wurtzite-derived N2SiZn, electrons in the conduction band by HSE06+SOC → Seebeck coefficient at room temperature and a carrier concentration of 1e+18 cm⁻³ -358 μV K⁻¹, Seebeck coefficient at room temperature and a carrier concentration of 1e+19 cm⁻³ -172 μV K⁻¹, Seebeck coefficient at room temperature and a carrier concentration of 1e+20 cm⁻³ -49 μV K⁻¹
Co2FeGeO6 (R3) by r²SCAN+U and HSE06 → maximum thickness-shear electromechanical coupling coefficient k² 5.5 %, maximum clamped-film piezoelectric constant e_31,f 0.79 C/m², maximum piezoelectric energy-harvesting figure of merit (FOM) 5.4 GPa
Sc2Mg2Ag (I4/mmm) by DFT-r2SCAN → magnitude of e²qQ/h at the Mg site 0.532 MHz, position of the highest-frequency peak in the magnesium NQR spectrum 0.160 MHz, V_zz(Ag) 1.42 ×10²¹ V/m², EFG asymmetry (Ag) 0.00
Zr4ReZn3 (P4/mmm) by DFT-r2SCAN → N_4d(E_F) of Zr in states/(eV·Zr atom) 0.54, N_5d(E_F) of Re in states/(eV·Re atom) 0.24, N_3d(E_F) of Zn in states/(eV·Zn atom) 0.009
Ga5PdY (P4/mmm) by DFT-r2SCAN → E_f -0.53 eV per atom
AlNpO6Rh (P4_2nm) by DFT-r2SCAN → VB1–VB2 splitting in the spin channel of the VBM 0.00 eV
Na3Ag2Sn4 (C2/m) by DFT-r2SCAN → Ag 4d orbital occupancy per atom 9.8, centre of gravity of the occupied Ag 4d states with respect to the Fermi energy -4.84 eV, Sn 5s orbital occupancy per atom 1.5, centre of gravity of the occupied Sn 5s states with respect to the Fermi energy -7.34 eV, Sn 5p orbital occupancy per atom 3.0, centre of gravity of the occupied Sn 5p states with respect to the Fermi energy -2.41 eV
F-43m CdS(100) on F-43m GaAs(100), fit 2 by r²SCAN+rVV10 with dielectric-dependent hybrid r²SCAN band edges (remark: this method missed its lab check) → conduction band step from the substrate to the film -0.15 eV
La5As4Te (C2/m) by r²SCAN+rVV10 → shear modulus of elasticity 41.7 GPa, elastic modulus 104 GPa, Poisson's ratio (μ) 0.25, density 6.17 g cm⁻³, K 69.7 GPa, universal anisotropy factor A_U 1.1
AgAu5Ga2 (Immm) by DFT-r2SCAN → average volume of silver atoms by Bader partitioning 17.1 Å^3, average volume of gold atoms by Bader partitioning 19.1 Å^3, average volume of gallium atoms by Bader partitioning 13.3 Å^3
C4H16Cl2N2O10 (P2_1/c) by r²SCAN+rVV10 shifted to the HSE06 gap → optical absorption edge at 1 μm⁻¹ (direct transitions only) 8.49 eV, computed absorption onset energy minus bandgap 0.62 eV, optical absorption edge at 10 μm⁻¹ (direct transitions only) 9.26 eV, direct absorption coefficient at 589 nm 0.00 per μm, maximum theoretical PV efficiency for a 0.5-micrometer-thick absorber (direct absorption only) 0.0 %
Cd6MgS7 (R3m), biaxial ε_∥ = +0.75%, (0001) plane by DFT-PBEsol → hole effective mass (harmonic mean over directions) 0.396 mₑ, E(ε) − E(0) 0.660 meV per atom, half-trace of the in-plane stress tensor (compression negative) 0.719 GPa
BCsO2 (R-3c), holes by r²SCAN+SOC (remark: The holes are so heavy that they may hop rather than move in bands, which the calculation assumes) → Seebeck coefficient at 600 K and a carrier concentration of 1e+18 cm⁻³ 788 μV K⁻¹, Seebeck coefficient at 600 K and a carrier concentration of 1e+19 cm⁻³ 590 μV K⁻¹, Seebeck coefficient at 600 K and a carrier concentration of 1e+20 cm⁻³ 391 μV K⁻¹, Seebeck coefficient at 600 K and a carrier concentration of 1e+21 cm⁻³ 186 μV K⁻¹
LiO8Rb3Tc2 (P-3m1) by r²SCAN shifted to the HSE06 gap → computed absorption onset energy minus bandgap 0.02 eV, optical absorption edge at 10 μm⁻¹ (direct transitions only) 1.76 eV, direct absorption coefficient at 589 nm 3.2 per μm, maximum theoretical PV efficiency for a 0.5-micrometer-thick absorber (direct absorption only) 18.5 %
GeSbTe3 (R-3) by r²SCAN+rVV10 → average volume per atom 32.7 Å³ per atom
IrLaSb (Pnma) by DFT-r2SCAN → average volume of lanthanum atoms by Bader partitioning 21.3 Å^3, average volume of iridium atoms by Bader partitioning 25.6 Å^3, average volume of antimony atoms by Bader partitioning 23.2 Å^3
Rb2NaDyF6 (Fm-3m) by DFT-HSE06 (remark: 4f levels left out) → computed band gap 8.81 eV
half-Heusler NbRuSb (F-43m), (100) surface by r²SCAN+rVV10 → specific surface energy 2.47 J/m²
Mg3Zn13 (Amm2) by DFT-r2SCAN → (ρλ)_max (worst transport axis) 8.96 ×10⁻¹⁶ Ω m²
Mn2Ti2O7 (C2/m) by r²SCAN+U → band gap pressure coefficient 11.7 meV/GPa, computed slope of E_g versus the natural logarithm of volume -1.22 eV, computed volume deformation potential of the minimum direct band gap -1.13 eV, fractional change in magnetic moment per fractional change in volume 0.20, K 104 GPa
AgFe2N3Sr2 (C2/c) by DFT-HSE06 → computed smallest direct band-gap energy E_g,dir 1.46 eV
Ba3F3Se (R-3), at T = 300 K by r²SCAN+rVV10 → median mean free path (MFP) of heat-conducting phonons 67 nm, median heat-carrier speed 2.0 km s⁻¹, median relaxation time of heat-carrying phonons 29 ps
Pb5S3Se2 (R-3m), uniaxially strained by -3% along [0001] by DFT-r2SCAN → lowest optical-branch frequency at the BZ center (negative for an imaginary mode) 17.74 cm^-1
AcCs3Se6U2 (C2/m) by r²SCAN+rVV10 → site-projected magnetic moment of U 2.71 μ_B
ZnTe(110) [F-43m]/HfO2(110) [Fm-3m] stack by r²SCAN+rVV10 → interfacial work of separation 0.79 J/m², shortest interfacial contact distance 1.85 Å, interface dipole potential 1.45 eV
AsCdGePSn (P1) by r²SCAN+SOC → density of states within about 0.4 eV of the Fermi energy 0.078 states/eV per atom
GeInTe3 (P-31m), electrons in the conduction band by r²SCAN+SOC (remark: The undoped crystal's own electrons and holes change the coefficient by 10 μV/K or more up to 10¹⁸ per cm³ at 600 K and up to 10¹⁹ at 900 K, and the second set's often at heavier doping and lower temperature too. Those values hang on the gap, and on giving electrons and holes the same relaxation time. r2SCAN usually makes a gap too narrow. HSE06 gives these bands a gap of 0.78 eV) → Seebeck coefficient at room temperature and a carrier concentration of 1e+18 cm⁻³ -454 μV K⁻¹, Seebeck coefficient at room temperature and a carrier concentration of 1e+19 cm⁻³ -270 μV K⁻¹, Seebeck coefficient at room temperature and a carrier concentration of 1e+20 cm⁻³ -123 μV K⁻¹, Seebeck coefficient at room temperature and a carrier concentration of 1e+21 cm⁻³ -31 μV K⁻¹
Ca2CuF8Sr (P-1) by r²SCAN+U → fully spin-polarised energy range at the top of the valence band 0.04 eV, energy of the other spin channel's band edge above the conduction band minimum 2.94 eV
Zr16.67Si16.67O66.67 glass (at.%), Bi-for-Zr substitution, site average, Fermi energy at the valence band edge, μ_Bi from rhombohedral Bi, μ_Zr from ω-Zr by DFT-r2SCAN (remark: the same calculation in HSE06 failed its lab check; a learned potential made the glass) → formation energy E^f[X^q] at q = +1 7.83 eV, formation energy E^f[X^q] at q = 0 8.50 eV, formation energy E^f[X^q] at q = -1 9.14 eV, formation energy E^f[X^q] at q = -2 13.31 eV
Al2N2NbV3 (P3m1) by DFT-PBEsol → density of states within about 0.2 eV of the Fermi energy 0.606 states/eV per atom
Ca4Nb2O9 (P2_1/c), F-for-O substitution, 4e Wyckoff site, (x, y, z) = (0.17, 0.17, 0.55) by DFT-HSE06 (remark: further charges may be stable) → (+/0) thermodynamic transition level above the valence band edge 4.47 eV, (+/0) thermodynamic transition level below the conduction band edge 0.48 eV
Ti3AlC (Pm-3m) by DFT-r2SCAN → scattering efficiency of the strongest Raman line 0 ×10⁻⁹ per cm per sr, differential Raman cross section per unit volume summed over all lines 0 ×10⁻⁹ per cm per sr